With DFT-LDA, we obtain for gallium(III) hydride (Immm, No. 71) a volume of the conventional unit cell of 70.37 Å³, a number of formula units Z of 2 and a volume per atom of 8.797 Å³.
With DFT-LDA, we obtain for La2Pt2In (P4/mbm) a unit cell volume (Z = 2) of 232.6 Å³.
Calculations on CuPtZr4 (I422, No. 97) with r²SCAN yield a unit cell volume of 235.9 Å³ and a number of formula units Z of 2.
With r2SCAN+D4, we obtain for ClNbS (P-3m1, No. 164) a cell volume V (Z = 2) of 118.8 Å³.
With PBEsol+D3(BJ), we obtain for AlB2GaP4 (Amm2, No. 38) a unit cell volume of 246.0 Å³, a number of formula units Z of 2 and a volume per atom of 15.38 Å³.
Calculations on Mn2MoS4Se2 (P3m1, No. 156) with r2SCAN+rVV10 (remark: doubtful) yield a conventional cell volume (9 atoms) of 176.3 Å³.
Calculations on S4SiZr (I41/amd, No. 141) with HSE yield a volume of the conventional unit cell (Z = 4) of 504.9 Å³.
With GGA-PBEsol, we obtain for AlBGaSb3 (Cm, No. 8) a volume of the conventional unit cell (12 atoms) of 298.6 Å³.
Calculations on TbB2 (P6/mmm) with r²SCAN yield a unit cell volume of 36.90 Å³ and a number of atoms in the cell of 3.
With GGA-PBE, we obtain for MgS3 (Pmm2, No. 25) (remark: doubtful: the k-mesh, or the interpolation on it, may be too coarse) a unit cell volume of 75.57 Å³, a number of atoms in the cell of 4 and a volume per atom of 18.89 Å³.
Calculations on AsCrMnRu (F-43m, No. 216) with PET-OMat-S (machine-learned potential) yield a unit-cell volume (16 atoms) of 207.1 Å³.
With MACE-MPA-0 (machine-learned potential), we obtain for HgO2Zn (P3m1, No. 156) a unit cell volume of 181.5 Å³ and a number of formula units Z of 3.